First-principles data

Crystal & Symmetry & Theory & Result \\
\hline
Mn2WGa & Fm-3m & r2SCAN & magnetic moment at the Mn site 3.26 μB; magnetic moment at the W site -0.92 μB; magnetic moment at the Ga site -0.04 μB \\
C15 GdAl2 & - & r2SCAN & magnetic moment at the Gd site 7.34 μB; magnetic moment at the Al site -0.04 μB \\
Sc6CoIr5 & Cmmm & r2SCAN & magnetic moment at the Co site 1.39 μB \\
Cr5SnSe8 & Cm & r2SCAN & magnetic moment at the Sn site 0.08 μB \\